Computed values

Ca3RuO6 (space group C2/m), on the lattice of Ba3RuO6; r2SCAN; average nearest-neighbor distance ⟨dNN⟩ 2.105 angstrom; average first-shell bond length around the Ca site 2.502 angstrom
MnRhPd6 (space group Fmmm); MACE-MPA-0 (machine-learned potential); GH 56.46 GPa; Young's modulus (Voigt–Reuss–Hill average) 150.5 GPa; Voigt-Reuss-Hill Poisson ratio ν_VRH 0.333; polycrystalline longitudinal elastic wave velocity vl 4.556 km/s; isotropic aggregate VS 2.281 km/s; elastic Debye temperature θD 307.3 K
Mn3Ta2S8 (space group Pbam), (010) surface, ending in S over Mn and S; r2SCAN; electron work function 5.31 eV
Rb4CuAuAs2 (space group C2/m); r2SCAN+rVV10; hole effective mass along [100] 2.1 m_0; hole effective mass along the b axis 3.2 m_0; mh* along c 4.0 m_0
V2Fe3Zn (space group P4/mmm); r2SCAN; density of states at the Fermi level 0.65 per eV per atom
La2FeAlO6 (space group R-3); r2SCAN+U; D_calc 6.55 g/cc; energy above the convex hull of competing phases 21 meV per atom
Sr2In2Ge3 (space group C2/m); r2SCAN; density of states at the Fermi level 0.34 per eV per atom
BiScSnO6(1 1 0) surface (space group P42nm); r2SCAN+rVV10; semilocal ionisation potential IP = E_vac − EV 7.93 eV; surface semilocal EA 6.57 eV
CuAuAl2Te4 (space group I-4); r2SCAN+rVV10; elastic stiffness C16 0.2 GPa
Ru2FeAl (space group P4/mmm); r2SCAN; 4d orbital population per Ru atom (occupied states) 7.5; occupied Ru 4d band center relative to the Fermi level -2.52 eV; 3d orbital population per Fe atom (occupied states) 6.4; occupied Fe 3d band center relative to the Fermi level -3.35 eV; 3p orbital population per Al atom (occupied states) 2.2; occupied Al 3p band center relative to the Fermi level -3.68 eV
V2Si2O7 (space group P-1); r2SCAN+U; mean atomic spin moment of vanadium including its induced spin density 2 μ_B
HfSSe (space group P3m1), ε_biax = -4.5% in the (0001) plane; PET-MAD-S 1.6+D3(BJ) (machine-learned potential); V/N 22.2 Å³/atom
Sc5As4Se (space group Immm); r2SCAN; a-axis resistivity at 300 K 18 uOhm cm; b-axis resistivity at 300 K 16 uOhm cm; ρ (I ∥ c) at 300 K 21 uOhm cm
BaV2TeO8 (space group P21/c); r2SCAN; m* of holes at 4° from the normal to (100) 0.99 m_0; m* of holes at 4° from the c-axis 1.8 m_0; hole effective mass along the b axis 2.1 m_0
Sc2TcO5 (space group C2/c); r2SCAN; net magnetic moment μ 0.00 Bohr magnetons per atom
BaHg2As2 (space group I41/amd), temperature: 300; r2SCAN; largest principal value of the r2SCAN BTE lattice thermal conductivity tensor at 300 K 2.38 W/mK; isotropic average of the lattice thermal conductivity tensor at 300 K without isotopic disorder (phonon Boltzmann equation, r2SCAN meta-GGA) 1.95 W/mK; fractional four-phonon contribution to the inverse lifetime of heat-carrying phonons at 300 K from Boltzmann transport theory at the r2SCAN level 16.9 %; cutoff MFP giving half of the total lattice thermal conductivity at 300 K by the BTE with the r2SCAN meta-GGA 21.3 nm; r2SCAN phonon thermal conductivity in the a direction at 300 K from Boltzmann transport theory 2.38 W/mK; lattice thermal conductivity along the b axis at 300 K (BTE, r2SCAN) 2.38 W/mK